Calculated properties

We ran PBEsol on AgAuBi2CuIn (space group Pm, No. 6) (2/2 SL) and found that its R(589 nm) is 70.09 %, its real refractive index (589 nm) is 1.951, its optical constant k at λ = 589 nm is 4.169, its real refractive index (193 nm) is 0.887 and its optical constant k at λ = 193 nm is 1.833.

We ran LAK on Ag5Pd5Sn2 (space group Pmmm, No. 47) (1/1 SL) and found that its R(589 nm) is 63.53 %, its optical constant k at λ = 589 nm is 3.493, its real refractive index (193 nm) is 1.151 and its optical constant k at λ = 193 nm is 1.486.